We ran r2SCAN on Zr2RuPd in P4/mmm and found that its energy of formation is -0.64 eV/atom.

We ran r2SCAN on Ta5Nb7 in Cmmm and found that its energy of formation is 0.00 eV/atom.